DFT results

Within r2SCAN meta-GGA, MgZr3Pd12 in P4/mmm (remark: metallic, and in good metals electrons carry most of the heat) is found to have a B/G of 2.16, a longitudinal sound velocity of 5.17 km s⁻¹, a shear wave velocity of 2.77 km s⁻¹, an average elastic wave velocity v_m of 3.09 km s⁻¹, a Debye temperature of 366 K and a theoretical minimum κ_L of 0.94 W/m-K.
Within SevenNet-l3i5 (machine-learned potential), Cd5SSe3Te in R3m is found to have a mean atomic volume of 24 Å³ per atom.